formula, symmetry, case, functional, result, expt.
Zn₄AsTeSeI, I-4, -, SCAN, formation energy -0.47 eV per atom, -
Fe₄O₅, Cmcm, -, r²SCAN+U, ρ_calc 5.58 g/cm³; formation energy with respect to competing phases 68 meV atom⁻¹, -
PbZrF₆ (lead hexafluorozirconate), Cmme, -, HSE06 hybrid DFT, calculated bandgap 6.61 eV, -
CdHoCsTe₃, Cmcm, "N_Te defect, Wyckoff site 8f, x = 0, y = 0.38, z = 0.54, optimal growth conditions for forming this defect", r²SCAN+rVV10 with HSE06 band edges, "formation energy (charge +1, Fermi level at VBM) 2.32 eV; formation energy (charge -1, Fermi level at VBM) 2.90 eV", -
ZrHf₅Mg₃, Cm, -, GGA-PBEsol, formation energy 0.05 eV per atom, -
LiCdBO3, P-6, holes, r²SCAN+SOC, "S (300 K, doping 1e+18 cm⁻³) 588 uV/K; S (300 K, doping 1e+19 cm⁻³) 391 uV/K; S (300 K, doping 1e+20 cm⁻³) 202 uV/K; S (300 K, doping 1e+21 cm⁻³) 58 uV/K", -
18H-silicon carbide, -, at T = 600 K, r2SCAN meta-GGA, percentage ratio of third-order to harmonic forces under classical thermal sampling 14; four-phonon percentage of the total scattering rate of heat-carrying phonons 3; wave-like tunneling share of κ_L in percent 3, -
Cu2MgSnSe4, I-4, -, r²SCAN+rVV10, ρ_calc 5.14 g/cm³; formation energy with respect to competing phases 30 meV atom⁻¹; energy of cohesion 3.64 eV per atom, "Cu2MgSnSe4 (tetragonal, I-42m): density 5.188 g/cm³ (directly measured density)"